Computed values

We ran r2SCAN+rVV10 on Ca$_{2}$LaAgSe$_{4}$ (P2/m) and found that its elastic constant (C44) is 33.3 GPa, its elastic constant (C55) is 32.0 GPa, its elastic constant (C66) is 24.4 GPa, its elastic constant (C15) is -11.0 GPa, its elastic constant (C25) is 5.1 GPa and its elastic constant (C35) is -3.8 GPa. We ran r2SCAN+rVV10 on the (11-2) surface of Bi4Sb2S9 (C2/c) (ending in 3 S over 3 S and Bi4Sb2, from the bulk band edges) and found that its surface ionization energy is 5.32 eV. We ran r²SCAN on Rb2Bi2Ga2O7 (P-3m1) and found that its electron mass (in the ab plane) is 0.68 m_e and its electron mass (along c) is 1.4 m_e. We ran r²SCAN on Ca2(AsO4)Cl (Pbcm) and found that its strongest infrared line is 809 cm-1, its strongest infrared line's intensity is 566 km/mol, its total infrared intensity is 3861 km/mol and its highest polar longitudinal frequency is 898 cm-1. When amorphous Sb33Ag11S39Te17 is calculated with r2SCAN+rVV10 (remark: a learned potential made the glass; this method failed its lab check; its conductivities tend to be low), the Allen-Feldman thermal conductivity (600 K) is 0.176 W/(m K). We ran HSE on TiSi(111)/Si(001) interface with Se substituted for Si (incorporated dose: 1.12x10^14 at/cm2) (remark: an idealized interface; the same calculation in r2SCAN failed its lab check) and found that its segregation energy (from the interior of Si) is -2.60 eV, its segregation energy (from the interior of TiSi) is -1.98 eV, its partition energy (inside TiSi less inside Si) is -0.62 eV and its shift of the electron barrier (doped less clean) is 0.14 eV. When Hf$_{3}$Ge$_{3}$N$_{8}$ (R$\bar{3}$m) is calculated with r²SCAN, the lowest optical phonon at the zone centre (negative if imaginary) is 96.61 cm⁻¹, the mean electronic relative permittivity is 7.681, the long-wavelength refractive index (mean over directions) is 2.772 and the birefringence (extraordinary less ordinary index) is -0.015. We ran r²SCAN on Cu$_{3}$Zn$_{2}$O$_{5}$ (P222) and found that its magnetic moment is 0.00 μB per atom. We ran MS1 on Ca$_{2}$LaInSe$_{3}$S (Pm) (remark: doubtful: the gap is so narrow that the bands may be inverted) and found that its electron effective mass is 0.58 electron masses. When the (001) face of Fe$_{7}$Ir (P4/mmm) (outermost layer 2 Fe, subsurface 2 Fe and FeIr) is calculated with r²SCAN, the work function is 3.72 eV. When BaMgGa$_{2}$Al$_{2}$ (P$\bar{3}$m1) is calculated with r²SCAN, the plasma frequency is 5.39 eV, the rms Fermi velocity is 7.26 ×10⁵ m/s, the resistivity times mean free path is 13.4 ×10⁻¹⁶ Ω m², the lowest plasma frequency is 3.33 eV, the highest plasma frequency is 6.17 eV and the resistivity times mean free path along best axis is 10.8 ×10⁻¹⁶ Ω m². We ran optB88-vdW+U on LuCoSi (P4/nmm) and found that its volume is 16.3 Å³ per atom.